Simulation summary

At the r2SCAN shifted to the HSE06 gap level, MnGa₂AlS₆ in C2/c, #15 shows a calculated excess of the optical onset over the energy gap of 0.13 eV, a photon energy at which the direct absorption coefficient reaches 10 μm⁻¹ of 2.31 eV, a direct optical absorption coefficient α at λ = 589 nm of 8.5 per μm and an ideal solar cell efficiency for a 0.5 μm thick absorber with direct absorption only of 26.2 %.